| crystal | symmetry | case | theory | result |
|---|---|---|---|---|
| VMoO₅ | Pnma | (101) surface plane, on: cation | r2SCAN+U | ΔE_ads(H₂O) at a metal/metalloid cation site -0.82 eV; ΔE_ads(NH₃) at a metal/metalloid cation site -1.03 eV; H₂O adsorption energy minus NH₃ adsorption energy on a metal/metalloid cation 0.20 eV |
| CuNiVO₄ | Imma | (001) surface plane | r2SCAN+U | ΔE_ads(H₂O) at a metal/metalloid cation site -1.05 eV; ΔE_ads(CO) at a metal/metalloid cation site -1.20 eV; CO adsorption energy minus H₂O adsorption energy on a metal/metalloid cation -0.15 eV |